Ce7Y2Pt2Pa2O24 (No. 71) was studied in r2SCAN+U, where its total spin moment per formula unit equals 0.00 μB.